Computed values

At the r²SCAN level, tetragonal Ca<sub>2</sub>Pt<sub>4</sub>GeSb<sub>3</sub> (space group P-4m2) shows an enthalpy of formation of -0.8 eV/atom.

At the r2SCAN+rVV10 level, CaNp2Cl8 (space group C2/m) shows an enthalpy of formation of -2.6 eV/atom.